{"compound": "AlMg₂Sn", "space_group": "I4/mmm, tetragonal", "method": "r2SCAN", "unscreened Drude ħω_p [eV]": 8.83, "minimum principal-axis bare plasma energy ħω_p,min [eV]": 7.83, "energy of the lowest plasmon mode [eV]": 13.21, "plasmonic quality factor −ε1/ε2 at 633 nm": 0.82, "solar absorptance of an opaque sample [%]": 21, "T_lum (film thickness 10 nm) [%]": 13}
{"compound": "Sc5Bi4Te", "space_group": "I4/m", "method": "r2SCAN+rVV10", "unscreened Drude ħω_p [eV]": 3.06, "energy of the lowest plasmon mode [eV]": 15.63, "solar absorptance of an opaque sample [%]": 57, "T_lum (film thickness 10 nm) [%]": 28, "bandwidth of hyperbolic dispersion [eV]": 0.00, "mean imaginary part of the interband dielectric function from 800 to 2500 nm": 11}
{"compound": "Cu₅Pt₂Rh", "space_group": "I4/mmm, tetragonal", "method": "r2SCAN", "unscreened Drude ħω_p [eV]": 5.43, "plasmonic quality factor −ε1/ε2 at 633 nm": 0.69, "solar absorptance of an opaque sample [%]": 29, "T_lum (film thickness 10 nm) [%]": 26, "bandwidth of hyperbolic dispersion [eV]": 0.00, "mean imaginary part of the interband dielectric function from 800 to 2500 nm": 46}
{"compound": "Au₂GaGeSr", "space_group": "P4/nmm, tetragonal", "method": "r2SCAN", "unscreened Drude ħω_p [eV]": 5.30, "minimum principal-axis bare plasma energy ħω_p,min [eV]": 5.04, "energy of the lowest plasmon mode [eV]": 12.76, "plasmonic quality factor −ε1/ε2 at 633 nm": 0.01, "solar absorptance of an opaque sample [%]": 37, "T_lum (film thickness 10 nm) [%]": 26}
{"compound": "Au₆Ba₂InSi", "space_group": "R3̄m, rhombohedral", "method": "r2SCAN", "unscreened Drude ħω_p [eV]": 3.94, "minimum principal-axis bare plasma energy ħω_p,min [eV]": 3.27, "energy of the lowest plasmon mode [eV]": 9.20, "plasmonic quality factor −ε1/ε2 at 633 nm": 0.61, "solar absorptance of an opaque sample [%]": 38, "T_lum (film thickness 10 nm) [%]": 36}
{"compound": "Nb3V3Ir2", "space_group": "R32", "method": "r2SCAN", "unscreened Drude ħω_p [eV]": 3.92, "energy of the lowest plasmon mode [eV]": 10.33, "plasmonic quality factor −ε1/ε2 at 633 nm": 0.12, "solar absorptance of an opaque sample [%]": 34, "T_lum (film thickness 10 nm) [%]": 11, "bandwidth of hyperbolic dispersion [eV]": 0.00}
{"compound": "CaY", "space_group": "R3̄m, rhombohedral", "method": "r2SCAN", "unscreened Drude ħω_p [eV]": 2.42, "minimum principal-axis bare plasma energy ħω_p,min [eV]": 2.16, "energy of the lowest plasmon mode [eV]": 10.28, "plasmonic quality factor −ε1/ε2 at 633 nm": 0.60, "solar absorptance of an opaque sample [%]": 41, "T_lum (film thickness 10 nm) [%]": 38}
{"compound": "Al₄CuY₃", "space_group": "Pmmn, orthorhombic", "method": "r2SCAN", "unscreened Drude ħω_p [eV]": 2.61, "minimum principal-axis bare plasma energy ħω_p,min [eV]": 2.28, "energy of the lowest plasmon mode [eV]": 13.46, "plasmonic quality factor −ε1/ε2 at 633 nm": 0.14, "solar absorptance of an opaque sample [%]": 43, "T_lum (film thickness 10 nm) [%]": 27}
{"compound": "Ti5Ge2Bi", "space_group": "I4/mcm", "method": "r2SCAN", "unscreened Drude ħω_p [eV]": 2.35, "energy of the lowest plasmon mode [eV]": 17.86, "solar absorptance of an opaque sample [%]": 49, "T_lum (film thickness 10 nm) [%]": 28, "bandwidth of hyperbolic dispersion [eV]": 0.00, "mean imaginary part of the interband dielectric function from 800 to 2500 nm": 28}
{"compound": "IrNiP₂Sr", "space_group": "I4̄m2, tetragonal", "method": "r2SCAN", "unscreened Drude ħω_p [eV]": 4.51, "minimum principal-axis bare plasma energy ħω_p,min [eV]": 3.48, "energy of the lowest plasmon mode [eV]": 16.57, "plasmonic quality factor −ε1/ε2 at 633 nm": 0.40, "solar absorptance of an opaque sample [%]": 46, "T_lum (film thickness 10 nm) [%]": 52}
{"compound": "IrTi₂Zn", "space_group": "P4/mmm, tetragonal", "method": "r2SCAN", "unscreened Drude ħω_p [eV]": 4.42, "minimum principal-axis bare plasma energy ħω_p,min [eV]": 3.81, "energy of the lowest plasmon mode [eV]": 14.83, "solar absorptance of an opaque sample [%]": 43, "T_lum (film thickness 10 nm) [%]": 22, "bandwidth of hyperbolic dispersion [eV]": 0.00}
{"compound": "SrCuIn6", "space_group": "P4/mmm", "method": "r2SCAN", "unscreened Drude ħω_p [eV]": 4.86, "minimum principal-axis bare plasma energy ħω_p,min [eV]": 3.96, "energy of the lowest plasmon mode [eV]": 11.14, "plasmonic quality factor −ε1/ε2 at 633 nm": 0.34, "solar absorptance of an opaque sample [%]": 32, "T_lum (film thickness 10 nm) [%]": 17}
{"compound": "PdRhSe4", "space_group": "P2/m", "method": "r2SCAN+rVV10", "unscreened Drude ħω_p [eV]": 3.93, "minimum principal-axis bare plasma energy ħω_p,min [eV]": 3.15, "energy of the lowest plasmon mode [eV]": 6.10, "solar absorptance of an opaque sample [%]": 41, "T_lum (film thickness 10 nm) [%]": 20, "bandwidth of hyperbolic dispersion [eV]": 0.00}
{"compound": "CaGa₂Pd₅", "space_group": "Immm, orthorhombic", "method": "r2SCAN", "unscreened Drude ħω_p [eV]": 4.59, "minimum principal-axis bare plasma energy ħω_p,min [eV]": 3.59, "plasmonic quality factor −ε1/ε2 at 633 nm": 0.18, "solar absorptance of an opaque sample [%]": 38, "T_lum (film thickness 10 nm) [%]": 22, "bandwidth of hyperbolic dispersion [eV]": 0.00}
{"compound": "CaCoGa₄", "space_group": "Pmma, orthorhombic", "method": "r2SCAN", "unscreened Drude ħω_p [eV]": 3.67, "minimum principal-axis bare plasma energy ħω_p,min [eV]": 3.16, "energy of the lowest plasmon mode [eV]": 14.28, "solar absorptance of an opaque sample [%]": 43, "T_lum (film thickness 10 nm) [%]": 15, "bandwidth of hyperbolic dispersion [eV]": 0.00}
{"compound": "Ti₂Zr", "space_group": "Cmcm, orthorhombic", "method": "r2SCAN", "unscreened Drude ħω_p [eV]": 3.38, "minimum principal-axis bare plasma energy ħω_p,min [eV]": 2.82, "energy of the lowest plasmon mode [eV]": 9.32, "plasmonic quality factor −ε1/ε2 at 633 nm": 0.09, "solar absorptance of an opaque sample [%]": 38, "T_lum (film thickness 10 nm) [%]": 16}